formula, symmetry, functional, result
intermetallic NbRh2Zn, I4/mmm, r2SCAN+D3(BJ)-ATM, volume of the conventional unit cell 115.7 Å³; number of atoms in the cell 8; volume per atom 14.46 Å³
KAuO, I4/mmm, DFT (r2SCAN), volume of the conventional unit cell (Z = 8) 519.8 Å³
NbNBr, Cmmm, PET-OMat-S (machine-learned potential), volume of the conventional unit cell 213.6 Å³; number of atoms in the cell 12
intermetallic SrAgGa6, P4/mmm, PET-OMAD-S (machine-learned potential), volume of the conventional unit cell (8 atoms) 159.5 Å³
BaFe2PbO6 (barium iron lead oxide), P4/mmm, DFT (PBE), volume of the conventional unit cell (Z = 1) 121.2 Å³
InMnVF6, P-31c, PET-OMat-S (machine-learned potential), volume of the conventional unit cell 318.5 Å³; number of atoms in the cell 18
La3ScAs4 (lanthanum scandium arsenide), C2/m, r2SCAN+rVV10, volume of the conventional unit cell 433.6 Å³; number of formula units Z 2
SnGe4C, I-4m2, PET-OMAD-S (machine-learned potential), volume of the conventional unit cell 243.7 Å³; number of atoms in the cell 12
TiVO4 (titanium vanadium oxide), P212121, HSEsol, volume of the conventional unit cell 243.7 Å³; number of atoms in the cell 24
Ba4La4Sb3As, Amm2, DFT (r2SCAN), volume of the conventional unit cell 898.7 Å³; number of formula units Z 2; volume per atom 37.45 Å³
MnZnS2, P4/mmm, DFT-LDA, volume of the conventional unit cell 59.54 Å³; number of formula units Z 1
ordered In0.75Al0.25As, P3m1, HISS+SOC, volume of the conventional unit cell 212.0 Å³; number of atoms in the cell 8